1. Sc6SbSe5 (C2/m): DFT-r2SCAN PDOS(EF) of scandium 3d orbitals per eV per atom of Sc 0.96, PDOS(EF) of antimony 5s orbitals per eV per atom of Sb 0.004, PDOS(EF) of antimony 5p orbitals per eV per atom of Sb 0.12, PDOS(EF) of selenium 4p orbitals per eV per atom of Se 0.058